{"compound": "chalcopyrite silver thiogallate", "system": "Na dopant on a Ga site, site fraction 1/10", "method": "PET-MAD-S 1.6 (machine-learned potential)", "substitution energy E_sub [eV]": 1.53}
{"compound": "Zn2Ga2O5", "space_group": "#160", "method": "DFT (r2SCAN)", "cell volume per atom [Å^3/atom]": 10.9}
{"compound": "MgHg2Be2S5", "space_group": "#44", "method": "r²SCAN+SOC", "cell volume per atom [Å^3/atom]": 20.1}
{"compound": "CaMgTi4O10", "space_group": "#38", "system": "[001] axis strained uniaxially by +1%", "method": "r²SCAN+D3(BJ)", "remark": "doubtful", "me* [m_e]": 1.35}
{"compound": "CdZnO2", "space_group": "Pna21", "system": "Li on Zn's site", "method": "hybrid DFT (HSE06)", "(+/-) thermodynamic transition level above the valence band edge [eV]": 0.28, "(+/-) thermodynamic transition level below the conduction band edge [eV]": 1.33}
{"compound": "ordered Ga0.75Al0.25N", "space_group": "#186", "method": "hybrid DFT (HSE06)", "calculated energy band gap [eV]": 3.81, "expt.": "Ga0.75Al0.25N (alloy, amorphous): optical gap 4.1 eV (film, from transmission cutoff near 300 nm, UV-visible transmission)"}
{"compound": "zinc pyrovanadate", "space_group": "#2", "system": "(001) slab, outermost layer 2 O, subsurface Zn", "method": "DFT (r2SCAN)", "specific surface energy [J m⁻²]": 0.53}
{"compound": "MgTi2VO6", "space_group": "#146", "method": "r²SCAN+U", "vibrational Helmholtz energy A_vib at 50 K [meV atom⁻¹]": 71, "vibrational Helmholtz energy A_vib at 100 K [meV atom⁻¹]": 71, "vibrational Helmholtz energy A_vib at 200 K [meV atom⁻¹]": 65, "vibrational Helmholtz energy A_vib at 298 K [meV atom⁻¹]": 53, "vibrational Helmholtz energy A_vib at 600 K [meV atom⁻¹]": -21, "vibrational Helmholtz energy A_vib at 1000 K [meV atom⁻¹]": -173}
{"compound": "tritin tetroxide", "space_group": "#135", "method": "DFT (r2SCAN)", "11 component of the elastic stiffness tensor in Voigt notation [GPa]": 75.1, "12 component of the elastic stiffness tensor in Voigt notation [GPa]": 69.5, "13 component of the elastic stiffness tensor in Voigt notation [GPa]": 36.0, "33 component of the elastic stiffness tensor in Voigt notation [GPa]": 164, "44 component of the elastic stiffness tensor in Voigt notation [GPa]": 24.4, "66 component of the elastic stiffness tensor in Voigt notation [GPa]": 42.5}
{"compound": "Ba2AuSe", "space_group": "#59", "method": "r²SCAN+rVV10", "G [GPa]": 15.9, "Young's modulus (Y) [GPa]": 41.4, "Poisson ratio (ν)": 0.30, "crystal density [g/cm3]": 6.33, "bulk modulus of elasticity [GPa]": 34.2, "Ranganathan–Ostoja-Starzewski anisotropy index": 1.2}
{"compound": "TmWO4Cl", "space_group": "#2", "system": "temperature: 600 K", "method": "DFT (r2SCAN)", "phonon thermal conductivity in the a direction inside one 100 nm grain [W/mK]": 1.2, "grain-interior phonon thermal conductivity parallel to b at 100 nm grain size [W/mK]": 1.3, "c-axis lattice thermal conductivity of a single 100 nm grain [W/mK]": 1.3}
{"compound": "ordered Cs0.25K0.25Rb0.5MgSb", "space_group": "#107", "method": "r²SCAN+D3(BJ)-ATM+SOC", "cell volume per atom [Å^3/atom]": 33.6}